{"formula": "C2H10BN", "sg": "P21/c", "case": "pressure: 1.5 GPa", "xc": "HSE06+D3", "theoretical band-gap energy [eV]": 7.99}
{"formula": "WTe2/SnS heterobilayer", "xc": "r²SCAN+rVV10 with HSE06 band edges", "remark": "this method failed a lab check: barrier for holes", "valence band offset (SnS relative to WTe2) [eV]": -0.306}
{"formula": "TaAl3", "sg": "Pm-3m", "xc": "r²SCAN", "remark": "without LO-TO splitting", "highest Γ-point phonon frequency [cm-1]": 346}
{"formula": "YPdSn(101) slab", "sg": "Pnma", "case": "Y-terminated, with YPdSn beneath", "xc": "r²SCAN", "specific surface energy [J/m2]": 1.07}